r2SCAN+rVV10 gives TaGa$_{2}$Se$_{5}$ [P6$_{3}$/mmc] a cell volume V of 355.4 Å³, a number of atoms in the cell of 16 and a volume per atom of 22.21 Å³.
GGA-PBEsol predicts that In$_{2}$Cu$_{2}$STe$_{2}$Se [P1] has a cell volume V of 205.7 Å³ and a number of atoms in the cell of 8.
r²SCAN gives Mn$_{5}$B$_{2}$Si [I4/mcm] a cell volume V (Z = 4) of 324.5 Å³ and a volume per atom of 10.14 Å³.
PET-OMat-S (machine-learned potential) predicts that CoVSi [Pnma] has a cell volume V (Z = 4) of 144.8 Å³ and a volume per atom of 12.07 Å³.
r2SCAN+U gives TiMnF$_{5}$ [C2/c] a cell volume V (28 atoms) of 378.3 Å³.
PET-OMat-S (machine-learned potential) predicts that PbAgNiFe [P4mm] has a cell volume V of 67.02 Å³ and a number of atoms in the cell of 4.
r2SCAN+U predicts that TiNpSrO6 [P-31c] has a cell volume V of 266.4 Å³ and a number of formula units Z of 2.
r²SCAN predicts that Ag2ZnGeS4 [I-42m] has a cell volume V of 343.1 Å³ and a number of atoms in the cell of 16.